Compound, Space group, Method, Remark, Total spin moment per formula unit [μB]
trigonal HfZrFe4, No. 164, rev-vdW-DF2, another spin order may be lower, 6.18
MnI2, C2/m, DFT (LDA), -, 0.00
orthorhombic FeB, No. 63, r2SCAN-L, -, 1.39
Pt3CoCu6Al2, Cm, DFT (r2SCAN), another spin order may be lower, 1.90
Sc2Fe17C3, R-3m, WC, another spin order may be lower, 27.86
orthorhombic BaAg2ZrS4, No. 23, hybrid DFT (HSE06), -, 0.00
rhombohedral Cs2BiSe6, No. 148, r2SCAN+rVV10, -, 0.00
monoclinic GdCBr, No. 12, r2SCAN+rVV10, -, 0.00
trigonal GdSiBO5, No. 144, DFT (r2SCAN), -, 7.00
monoclinic K3Bi2I6Br3, No. 14, r2SCAN+rVV10, -, 0.00
trigonal Ca4CoO5, No. 156, DFT (r2SCAN), -, 0.00
cubic K2LiCoCl6, No. 225, r2SCAN+rVV10, -, 0.00
orthorhombic FeRhNi2, No. 25, DFT (PBE), another spin order may be lower, 4.85
Fe4CoB2P, I4/mcm, DFT (PBE), -, 6.62
cubic MnGa4, No. 229, r2SCAN+rVV10, in its own antiferromagnetic order, 0.00
orthorhombic BaSeF, No. 64, HSEsol, -, 0.00
MnFe4NSe4, P2/c, DFT (r2SCAN), -, 0.00
cubic Ba2SrIrO6, No. 225, DFT (LDA), other calculations of this phase find no net moment, 2.29
triclinic Lu4Ti3O12, No. 2, DFT (r2SCAN), -, 0.00
cubic Y4SbAs3, No. 221, r2SCAN+rVV10, -, 0.00
tetragonal InAlSb2, No. 122, r2SCAN+rVV10, -, 0.00
AgAuCd2, Fm-3m, DFT (PBE), -, 0.00
triclinic Li7Co5O12, No. 2, r2SCAN+U, -, 0.00
orthorhombic WRuCoPt, No. 47, PBEsol+SOC, -, 0.49